First-principles data

Task: estimate the r2SCAN result for BiMgIrO6 (P-31c, no. 163) (at a temperature of 300 K).
Answer: median v_g of heat-carrying phonons along the direction of lowest κ 1.3 km/s and median phonon lifetime (heat-carrying modes, minimum-κ direction) 11 ps

Q: What does r2SCAN+rVV10 give for Ba2CaIn2P4 (C2/m, no. 12) (at a temperature of 300 K)?
A: The median v_g of heat-carrying phonons along the direction of lowest κ is 1.5 km/s and the median phonon lifetime (heat-carrying modes, minimum-κ direction) is 15 ps.

Q: What does r2SCAN give for BaTm2O4 (Pnma, no. 62) (at a temperature of 600 K)?
A: The median v_g of heat-carrying phonons along the direction of lowest κ is 2.1 km/s and the median phonon lifetime (heat-carrying modes, minimum-κ direction) is 12 ps.

Q: What does r2SCAN give for MgAs2O6 (P-31m, no. 162) (at a temperature of 600 K)?
A: The v_median of heat carriers along the axis of largest κ is 3.4 km/s and the median τ_ph (heat carriers, highest-κ direction) is 3.7 ps.

Task: estimate the r2SCAN result for CaTaSbO6 (P-31c, no. 163) (at a temperature of 300 K).
Answer: median v_g of heat-carrying phonons along the direction of lowest κ 1.5 km/s and median phonon lifetime (heat-carrying modes, minimum-κ direction) 14 ps

Task: estimate the r2SCAN result for Sr2YGaS5 (Cmc21, no. 36) (at a temperature of 600 K).
Answer: median v_g of heat-carrying phonons along the direction of lowest κ 2.0 km/s and median phonon lifetime (heat-carrying modes, minimum-κ direction) 8.3 ps

Q: What does r2SCAN+rVV10 give for AuAlSe2 (Ibam, no. 72) (at a temperature of 300 K)?
A: The median v_g of heat-carrying phonons along the direction of lowest κ is 0.89 km/s and the median phonon lifetime (heat-carrying modes, minimum-κ direction) is 41 ps.

Q: What does r2SCAN+rVV10 give for TiS3 (P21/m, no. 11) (at a temperature of 300 K)?
A: The median v_g of heat-carrying phonons along the direction of lowest κ is 2.3 km/s and the median phonon lifetime (heat-carrying modes, minimum-κ direction) is 49 ps.